Task: estimate the r²SCAN+rVV10 result for Ba2Rh2Ga (space group R-3m).
Answer: total magnetization 0.70 μB per formula unit

Q: What does DFT (r2SCAN) give for Au$_4$Ge$_3$ (space group I4$_1$/amd)?
A: The magnetic moment is 0.00 μB per formula unit.

Q: What does WC give for Ru2FeSi (space group Fm-3m)?
A: The total magnetic moment per formula unit is 3.70 μB.

Q: What does DFT-LDA give for Hf3AlC2 (space group P-3m1)?
A: The magnetic moment is 0.00 μB/formula unit.

Q: What does GAM give for Gd$_3$Pt$_2$In$_3$ (space group P$\bar{6}$2m) (remark: other calculations of this phase find no net moment)?
A: The net moment is 20.93 μB/formula unit.

Q: What does HSEsol give for SrCuMnGe$_2$ (space group C2) (remark: not the ground state)?
A: The magnetic moment is 3.78 μB per formula unit.

Q: What does r²SCAN+U give for BiCoO$_3$ (space group Pnma)?
A: The net magnetisation per formula unit is 0.00 μB.

Task: estimate the revTPSS result for CuSO$_4$ (space group I$\bar{4}$) (remark: doubtful: the cells may be in different spin or electronic states, so their differences needn't come from the stated change; another spin order may be lower).
Answer: magnetic moment per formula unit 0.98 μB

Task: estimate the r²SCAN+U result for MgFeGe$_2$O$_6$ (space group C2/c).
Answer: net magnetic moment 0.00 μB/formula unit

Task: estimate the hybrid DFT (HSE06) result for AgZnAuSiTe4 (space group I-4).
Answer: total spin moment 0.00 μB/formula unit

Task: estimate the PBE+U result for NaNi$_2$AgF$_7$ (space group C2/c) (remark: another spin order may be lower).
Answer: net magnetic moment 1.00 μB per formula unit

Q: What does DFT (r2SCAN) give for La$_2$NiMnO$_6$ (space group P2$_1$/c)?
A: The net magnetic moment is 5.0 μB per formula unit.